r²SCAN gives Al3Ru2La (#191) a volume of the unit cell of 107.9 Å³ and a number of atoms in the cell of 6. MACE-MPA-0 (machine-learned potential) predicts that HfZrIrCo (F-43m) (remark: not the ground state) has a volume of the unit cell of 274.5 Å³ and a number of atoms in the cell of 16. r²SCAN predicts that RhHf5Ge3 (#193) has a volume of the unit cell of 331.6 Å³ and a number of atoms in the cell of 18. r²SCAN gives Rb2TeOF4 (#63) a volume of the unit cell of 615.0 Å³ and a number of formula units Z of 4. MS1 predicts that Cu4LiNb (#216) has a volume of the unit cell (24 atoms) of 309.2 Å³ and a volume per atom of 12.88 Å³. r²SCAN+rVV10 predicts that Zn2Si2SbAs3 (#5) has a volume of the unit cell (16 atoms) of 362.1 Å³. r²SCAN+U predicts that Ti2Si2O7 (#14) has a volume of the unit cell of 241.3 Å³ and a number of formula units Z of 2. PBEsol gives ZrTlCsF6 (#149) a volume of the unit cell of 213.8 Å³ and a number of atoms in the cell of 9.